DFT results

r2SCAN+D3(BJ) predicts that SeF4 (P21) (remark: doubtful: it relaxed to a cell whose proportions differ from the given one's by over 8%) has a lowest optical phonon at the zone centre (negative if imaginary) of 22.18 cm⁻¹.